Tm6Ni2Sn (space group Immm), wavelength: 633, thickness: 10 / GGA-PBEsol / CIE b* 3 / chroma 3 / flat-surface absorptance averaged over the solar spectrum 42 % / visible light transmission (VLT) at 10 nm film thickness 27 % / photon-energy span of the hyperbolic band 0.00 eV / polarised reflectance contrast ΔR at 633 nm 13 points